## RhCu3 [I4/mmm]
MACE-MPA-0 (machine-learned potential) results
unit cell volume (8 atoms): 101.1 Å³
volume per atom: 12.64 Å³

## NbRu3Ta2 [Cmmm, No. 65]
r²SCAN results
unit cell volume (Z = 2): 190.7 Å³

## AuCu3DyIn [R3m, No. 160]
PBEsol results
unit cell volume (hexagonal axes): 293.0 Å³
number of formula units Z: 3

## KTlO2 [R-3m]
PBEsol results
unit cell volume (hexagonal axes, Z = 3): 186.5 Å³